ZrTe2S6 (C2/m), under biaxial strain of -1% in the (001) plane by PET-OMat-S+D3(BJ) (machine-learned potential) -> lowest Γ-point phonon frequency excluding acoustic modes (imaginary reported as negative) 50.90 cm-1
Cs2LiBiCl6 (Fm-3m) by r2SCAN+rVV10 -> 5p orbital population per Cs atom (occupied states) 6.0, centroid of the occupied Cs 5p PDOS (E_VBM = 0) -6.35 eV, 6s orbital population per Bi atom (occupied states) 2.0, centroid of the occupied Bi 6s PDOS (E_VBM = 0) -8.76 eV, 6p orbital population per Bi atom (occupied states) 1.8, 3p orbital population per Cl atom (occupied states) 5.6
In2TlAl2Sb5 (Imm2) by PBEsol -> lowest Γ-point phonon frequency excluding acoustic modes (imaginary reported as negative) 23.99 cm-1
LaFeSi3 (I4mm) by MACE-MPA-0 (machine-learned potential) -> bulk modulus K 135 GPa
CaBiNiO5 (P21/c) by r2SCAN+U -> electric field gradient Vzz at Ca -4.21 ×10²¹ V/m², ηQ(Ca) 0.94, magnitude of CQ(Ca) 4.15 MHz, frequency of the uppermost Ca NQR line 0.804 MHz, electric field gradient Vzz at Bi 22.9 ×10²¹ V/m², ηQ(Bi) 0.83
SnIrSe4 (C2/m), 119Sn Mössbauer effect by r2SCAN+rVV10 -> Sn isomer shift δ (vs. CaSnO3 or SnO2) 1.83 mm/s, quadrupolar splitting for Sn 0.62 mm/s, electric field gradient Vzz at Sn -7.12 ×10²¹ V/m², ηQ(Sn) 0.52
Zr6FeCo (Amm2) by r2SCAN -> AFM ordering temperature (TN) 329 K, magnetic ordering temperature in the mean-field approximation 433 K, total magnon bandwidth W_mag 339 meV, maximum spin-wave velocity 68 km s⁻¹, minimum spin-wave velocity 35 km s⁻¹
KCo2PdBr8 (P-1) by r2SCAN+U+rVV10 -> valence-band effective DOS at 300 K 4e+19 per cm³, energy separation to the next valence band of the same spin 0.40 eV, energy offset to the valence-band maximum of the other spin channel 0.34 eV
C26H38CuN4O8 (P1) by r2SCAN+rVV10 -> net magnetization 0.01 Bohr magnetons per atom
Zr5TiRh6 (C2/m) by r2SCAN -> volume-specific absorption cross-section σ_abs/V of a small sphere in H₂O (400–700 nm) 12 μm²/μm³, volume-specific absorption cross-section σ_abs/V of a small sphere in H₂O (700–1350 nm) 4.5 μm²/μm³
Sm2CoGa8 (P4/mmm) by r2SCAN (remark: metallic, and in good metals electrons carry most of the heat) -> B/G ratio 1.57, longitudinal sound velocity vL 4.50 km s⁻¹, vt 2.64 km s⁻¹, average elastic wave velocity vm 2.93 km s⁻¹, Debye temperature TD 331 K, minimum phonon thermal conductivity 0.78 W m-1 K-1
C26H24N2O10S2Zn (P-1) by r2SCAN+rVV10 shifted to the HSE06 gap -> refractive index extrapolated to infinite wavelength 1.82, electronic contribution to the dielectric constant 3.31, n at 589 nm 1.88, long-wavelength refractive-index anisotropy 0.447, birefringence (λ = 589 nm) 0.529, constringence 17
Ti2O3 (Cmcm) by r2SCAN+U -> theoretical band gap 0.31 eV [experimental value: Ti2O3 (corundum, R-3c): band gap 0.1 eV (approximate, low-temperature insulating phase)]
ZnInAlTe4 (I-4) by r2SCAN (remark: signs depend on the cell's orientation) -> nonlinear optical coefficient d14 -65.9 pm/V, nonlinear optical coefficient d31 1.04 pm/V
ScCoIn (Cmcm) by r2SCAN -> volume-specific absorption cross-section σ_abs/V of a small sphere in H₂O (400–700 nm) 13 μm²/μm³, volume-specific absorption cross-section σ_abs/V of a small sphere in H₂O (700–1350 nm) 7.1 μm²/μm³
Ag2HfF6 (P-62m), at 300 K by r2SCAN -> ω at 50% κph accumulation 71 cm-1, ω at 90% κph accumulation 243 cm-1